Calculated properties

| Compound | Space group | Case | Functional | log₁₀ of the oxygen self-diffusion coefficient (or its upper limit) from molecular dynamics with a DFT-corrected interatomic potential at 1200 K with 2% of O sites vacant [cm²/s] | log σ_ion (or upper bound) for O at T = 1200 K and 2% O-site vacancy concentration [log₁₀ of S/cm] | Arrhenius barrier E_act for O diffusion at a vacancy fraction of 2% on O sites, by MD with a DFT-corrected force field [eV] |
|---|---|---|---|---|---|---|
| BaBi2O4 | C2/c | element: O, temperature: 1200, vacancies: 2 | PET-MAD corrected by r2SCAN+U, by classical dynamics | -5.41 | -0.03 | 0.58 |